Crystal & Space group & Theory & Isotropic Eliashberg T_c (r2SCAN) [K] \\
\hline
BiPb3ScTh3 & #160 & isotropic Eliashberg theory in r²SCAN & 0.0 \\
Heusler InNi2Mg & #225 & isotropic Eliashberg theory in r²SCAN & 0.0 \\
Pt2BaRa & #187 & isotropic Eliashberg theory in r²SCAN & 0.0 \\
CaMgRhH6 & F-43m & isotropic Eliashberg theory in r²SCAN & 41.6 \\
Ti5AlC3H & R3m & isotropic Eliashberg theory in r²SCAN & 0.1 \\
CdAgLi2 & #225 & isotropic Eliashberg theory in r²SCAN & 0.9 \\
LiAl3 & I4/mmm & isotropic Eliashberg theory in r²SCAN & 1.8 \\
Sr2Rh3Pd & R-3m & isotropic Eliashberg theory in r²SCAN & 1.2 \\
Tc2TaZr & #225 & isotropic Eliashberg theory in r²SCAN & 0.7 \\